Simulation summary

Zr<sub>4</sub>AsO<sub>2</sub>S in P-6m2, No. 187 by PBEsol => volume 15.0 Å³ per atom
MgAl<sub>4</sub>VO<sub>8</sub> in R3m, No. 160 by r²SCAN + spin-orbit coupling => orbital magnetic moment of vanadium with spins along c -0.020 μ_B, orbital magnetic moment of vanadium with spins along the a axis -0.021 μ_B
Y5CuAl4 in P4/mmm by r²SCAN => color coordinate L* 81, colour parameter a* 1, color parameter b* 2, chroma C* 2
Si<sub>4</sub>C<sub>3</sub>NF in Pnma, No. 62 by r²SCAN => magnetic moment 0.00 Bohr magnetons per atom
F-43m SiC(110) on F-43m LiAlGe(110) by r²SCAN+rVV10 => work of interfacial separation 2.35 J m⁻², minimum distance across the interface d<sub>min</sub> 2.05 Å, interfacial dipole shift 0.78 eV
scheelite SrWO4 in I41/a by HSE06+D3 => magnetic moment 0.00 Bohr magnetons per atom
ordered In<sub>0.5</sub>Al<sub>0.5</sub>Sb in R3m, No. 160, +2% biaxial strain in the (0001) plane, other dimensions held by r²SCAN (remark: without LO-TO splitting) => ω<sub>max</sub>(Γ) 303 cm^-1
Pt<sub>2</sub>RhGa in Fmmm, No. 69 by r²SCAN => first-neighbor distance r(Rh–Ga) 2.49 Å, first-neighbor distance r(Pt–Ga) 2.53 Å
ZnTeSe<sub>4</sub> in P2/c, No. 13 by AM05 => formation energy per atom -0.03 eV per atom
Hf2Ni2Be15 in R-3m by r²SCAN => Drude plasma frequency 3.65 eV, v<sub>F</sub>,rms 4.25 ×10⁵ m/s, interconnect figure of merit ρλ 17.1 ×10⁻¹⁶ Ω m², lowest free-carrier plasma energy 3.41 eV, plasma frequency along the direction where it is highest 4.10 eV, ρλ along the most favorable axis 13.7 ×10⁻¹⁶ Ω m²
BaSrRh2Si2 in P4mm by r²SCAN+rVV10 => free-carrier plasma energy without interband screening 2.80 eV, minimum unscreened plasma energy over polarizations 2.63 eV, lowest plasmon energy 10.99 eV, fraction of incident sunlight absorbed by an opaque specimen 52 %, visible light transmittance of a 10 nm film 43 %, hyperbolic bandwidth 0.00 eV
BaGeSe<sub>2</sub> in Pmc2<sub>1</sub>, No. 26 by r²SCAN+rVV10 => rms vibrational amplitude of barium along a single axis at T = 0 K 0.040 Å, rms vibrational amplitude of germanium along a single axis at T = 0 K 0.049 Å, rms vibrational amplitude of selenium along a single axis at T = 0 K 0.047 Å
La6RuPd2 in P21/c by r²SCAN => Bader partial charge averaged over La sites 0.90 e, Bader partial charge averaged over Ru sites -1.78 e, Bader partial charge averaged over Pd sites -1.80 e
NaRuO2F2 in P21/c by r²SCAN => m*<sub>DOS</sub> (electrons) 4.0 m_0, electron effective density of states (Nc) at 300 K 2e+20 cm^-3, energy difference from the first conduction band to the next with the same spin 0.12 eV, m<sub>h</sub>* 2.2 m_0, hole density-of-states effective mass 8.6 m_0, N<sub>v</sub> at 300 K 6.4e+20 cm^-3
RhZn<sub>2</sub>Al<sub>6</sub> in P-62m, No. 189 by r²SCAN => DOS at E<sub>F</sub> 0.31 per eV per atom
BaCa<sub>5</sub>Te<sub>6</sub> in C2/m, No. 12 by r²SCAN+rVV10 => splitting of the top two valence bands 0.00 eV